Computed values

α-MoSi₂ by MACE-MPA-0 (a learned potential that was trained on PBE), at its own relaxed structure and not DFT's → unit cell volume 81.42 Å³, number of atoms in the cell 6, volume per atom 13.57 Å³
Mg2TiGeO6 in R3 by PBE → cell volume (hexagonal axes) 309.0 Å³, number of atoms in the cell 30, volume per atom 10.30 Å³
monoclinic TeSePtS₆ in No. 8 by PET-OMat-S+D3(BJ) (machine-learned potential) → unit cell volume (18 atoms) 384.3 Å³, volume per atom 21.35 Å³
trigonal HfMoSe₃Te in No. 156 by optB88-vdW → cell volume (6 atoms) 148.6 Å³, volume per atom 24.76 Å³